DFT results

| Compound | Symmetry | Functional | Result |
|---|---|---|---|
| In2PSb | R-3m | MACE-MPA-0 (machine-learned potential) | unit cell volume (hexagonal axes) 299.4 Å³; number of formula units Z 3 |
| monoclinic ScOF | #14 | PET-OMAD-S (machine-learned potential) | unit cell volume 135.8 Å³; number of atoms in the cell 12 |
| KLiAgI₃ | #25 | PBEsol | cell volume 206.9 Å³; number of formula units Z 1 |
| YCu | #63 | optB88-vdW | unit-cell volume 172.7 Å³; number of atoms in the cell 8 |
| Ag2Ga2Te3Se | C2 | r2SCAN+rVV10 | cell volume 458.4 Å³; number of atoms in the cell 16 |
| chalcopyrite CdGeAs2 | I-42d | optB88-vdW | conventional cell volume 428.5 Å³; number of atoms in the cell 16 |
| HfSnF6 | Fm-3m | r2SCAN | unit-cell volume (Z = 4) 682.6 Å³; volume per atom 21.33 Å³ |
| NaInO₂ | #166 | LDA | cell volume (hexagonal axes, Z = 3) 142.8 Å³ |
| Pt₂Al₃ | #164 | SevenNet-0 (machine-learned potential) | cell volume (5 atoms) 81.52 Å³ |
| HfNb2O7 | C2/c | HSE06 | cell volume 490.8 Å³; number of atoms in the cell 40 |
| ordered HfPtZn₀.₅Hg₀.₅ | #12 | LDA | unit cell volume 202.9 Å³; number of atoms in the cell 12; volume per atom 16.91 Å³ |
| CuGaI₄ | #82 | r2SCAN | conventional cell volume (12 atoms) 454.3 Å³ |